cubic AsBa2O6Sc (space group No. 225), Sn atom occupying an As lattice site (Sn(As)), 1 of 4 replaced | DFT (PBEsol) (remark: doubtful) | total spin moment per cell 0.274 μ_B | largest local magnetic moment (spin contribution) 0.023 μ_B
cubic Cr4MnS8Zn (space group No. 216), neutral vacant S site (Va(S)) (next to 3 Cr and 1 Zn), 28-atom host supercell | r2SCAN meta-GGA | total spin moment per cell 14 μ_B | largest local magnetic moment (spin contribution) 4.212 μ_B
rhombohedral B2NiO6Si (space group No. 148), Bi atom occupying a Ni lattice site (Bi(Ni)), 1 of 7 replaced | PBEsol+SOC | total spin moment per cell 10.99 μ_B | largest local magnetic moment (spin contribution) 1.526 μ_B | largest absolute orbital contribution to an atom's magnetic moment 0.149 μ_B
orthorhombic CoRb2S2 (space group No. 72), P atom occupying a S lattice site (P(S)), dopant: P, 5% | HSE06 hybrid DFT (remark: not the ground state) | total spin moment per cell 29 μ_B | largest local magnetic moment (spin contribution) 2.496 μ_B